When Fe5Ga2Si (space group #12) is calculated with DFT-r2SCAN, the unit-cell volume is 197.6 Å³, the number of formula units Z is 2 and the volume per atom is 12.35 Å³.